CuPdF4 (Pnc2) by r2SCAN+U => maximum sphere-projected spin moment 1.39 μB
NaIrF5 (C2/c) by r2SCAN => maximum sphere-projected spin moment 0.49 μB, average spin splitting in the highest 1 eV of occupied states 0.016 eV, splitting between spin-up and spin-down bands averaged over the bottom 1 eV of empty states 0.025 eV, relative energy of the lowest-lying non-altermagnetic spin structure (lowest altermagnet taken as zero) -0.2 meV per magnetic atom
BaCa3Ga2 (Cmmm) by r2SCAN => maximum sphere-projected spin moment 0.20 μB
CuInF6 (R-3) by r2SCAN => maximum sphere-projected spin moment 1.24 μB
Sr2VMoO6 (I4/mmm) by r2SCAN+U => maximum sphere-projected spin moment 1.28 μB
Ba2PdIrO6 (I4/m) by r2SCAN => maximum sphere-projected spin moment 1.02 μB
Sc2FeZn6 (C2/m) by r2SCAN => maximum sphere-projected spin moment 2.66 μB
TaCrP (P-62m) by r2SCAN => maximum sphere-projected spin moment 1.69 μB
CoPt5As (P4/mmm) by r2SCAN => maximum sphere-projected spin moment 2.43 μB
La2CrPt3As4 (P-4m2) by r2SCAN => maximum sphere-projected spin moment 3.50 μB
Ti2Cr4C3As3 (C2/c) by r2SCAN => maximum sphere-projected spin moment 1.91 μB, relative energy of the lowest-lying non-altermagnetic spin structure (lowest altermagnet taken as zero) -132 meV per magnetic atom
Ti6FeIr (I4/mmm) by r2SCAN => maximum sphere-projected spin moment 1.77 μB
CuHgPO4 (C2/m) by r2SCAN => maximum sphere-projected spin moment 0.68 μB
MnGa2F6 (C2/c) by r2SCAN+U => maximum sphere-projected spin moment 4.26 μB
Sc3MnC4 (Immm) by r2SCAN => maximum sphere-projected spin moment 2.56 μB
NaCmMo2O8 (I-4) by r2SCAN => maximum sphere-projected spin moment 6.50 μB
U2Ni12P7 (P-6) by r2SCAN => maximum sphere-projected spin moment 2.08 μB
NbV5Ru4 (P4/mmm) by r2SCAN => maximum sphere-projected spin moment 0.89 μB
Hf2MoCo (Fm-3m) by r2SCAN => maximum sphere-projected spin moment 1.04 μB
K2CuPdF6 (I4/mmm) by r2SCAN+U => maximum sphere-projected spin moment 1.32 μB
Y4PSe2 (R-3m) by r2SCAN+rVV10 => maximum sphere-projected spin moment 0.23 μB
Mn2O3F (Amm2) by r2SCAN+U => maximum sphere-projected spin moment 3.23 μB
CrPt4CuGa2 (P4/mmm) by r2SCAN => maximum sphere-projected spin moment 3.36 μB
Ba2MnPdO6 (R-3m) by r2SCAN+U => maximum sphere-projected spin moment 2.65 μB